rhombohedral Ba4As2HBr (R-3m); rSCAN; formation energy: -1.45 eV atom⁻¹
trigonal Hf2SnS4Se2 (P3m1); r²SCAN+D3(BJ); formation energy: -1.37 eV atom⁻¹